Computed values

AFQMC on cohesion (against r2SCAN) run on cristobalite-type germania (P4₁2₁2) finished: auxiliary-field quantum Monte Carlo correction to the cohesive energy = 0.04 eV atom⁻¹
r2SCAN+rVV10 run on C₂H₅N₃S₂ (P2₁) finished: shear modulus = 7 GPa, Young's modulus E = 19 GPa
r2SCAN meta-GGA run on AlB2-type TiB2 (P6/mmm), dilute Mg solute on Ti's site finished: enthalpy of dissolution per solute atom at saturation = 0.37 eV, misfit volume ΔV = 1.9 Å³ per solute atom
r2SCAN+rVV10 run on K₃TaTeSe₃ (R3m) finished: distance to the convex hull = 3 meV atom⁻¹, cohesive energy per atom = 3.93 eV atom⁻¹, density = 4.15 g/cm3, SOC-corrected formation energy = -1.213 eV atom⁻¹
r2SCAN+rVV10 run on CoPt₂Se₆ (C2/m) finished: (ρλ)_max (worst transport axis) = 70.8 ×10⁻¹⁶ Ω m²
HSE06+D3 run on CdSnO₂ (Pmm2), at 8 GPa finished: a = 3.706 Å, lattice parameter b = 11.05 Å, unit cell dimension c = 4.400 Å, density = 7.276 g/cm3, mean distance to the closest neighbouring atom = 2.124 Å
r2SCAN with HSE06 band edges run on diamond(001)–Ca₅Ge₃ interface (remark: this method failed its lab check) finished: n-type Schottky barrier = 4.17 eV, p-type Schottky barrier = 1.13 eV
DFT-LDA run on GaB4P5 (R3m), neutral H interstitial, 30-atom cell, from the pure elements (remark: doubtful: it includes the strain energy of another functional's geometry) finished: ΔE_f = 1.21 eV